DFT (r2SCAN) predicts that CuNiLaSi [P-6m2] (same cell size and shape as SrNiCuSi) has a basal-plane ρe-ph at 300 K of 41.65 μΩ·cm, a phonon-limited resistivity along the c axis at 300 K of 183.3 μΩ·cm, an electron-phonon mass enhancement parameter λ of 0.925 and an electronic mean free path ℓ at 300 K of 3.033 nm. DFT (r2SCAN) predicts that Nb2TaSi3C6 [P3m1] has a basal-plane ρe-ph at 300 K of 82.83 μΩ·cm, a phonon-limited resistivity along the c axis at 300 K of 433.7 μΩ·cm, an electron-phonon mass enhancement parameter λ of 0.660 and an electronic mean free path ℓ at 300 K of 2.634 nm.